With r2SCAN+rVV10, we obtain for Li4NBr (R-3m) a theoretical density of 2.50 g/cm3 and a cohesive energy per atom of 3.02 eV per atom. With r2SCAN meta-GGA, we obtain for Mn4PbSb3 (P-6m2) a theoretical density of 7.46 g/cm3, a formation energy with respect to competing phases of 39 meV/atom, a cohesive energy per atom of 3.06 eV per atom and a DOS at the Fermi level of 0.37 per eV per atom. With r2SCAN meta-GGA, we obtain for NNbSe (Pmmn) a theoretical density of 5.31 g/cm3, a formation energy with respect to competing phases of 24 meV/atom and a DOS at the Fermi level of 0.014 per eV per atom. With r2SCAN+rVV10, we obtain for BaTiS3 (barium titanium sulfide) (Cc) a theoretical density of 4.08 g/cm3, a formation energy with respect to competing phases of -26 meV/atom and a cohesive energy per atom of 5.25 eV per atom.